Simulation summary

Crystal, Symmetry, Method, Mean atomic volume [Å^3/atom]
Al6P2As3Sb, Pmm2, r2SCAN+rVV10, 22.9
Ag5Cl8 (silver chloride), C2/m, r2SCAN+rVV10, 23.3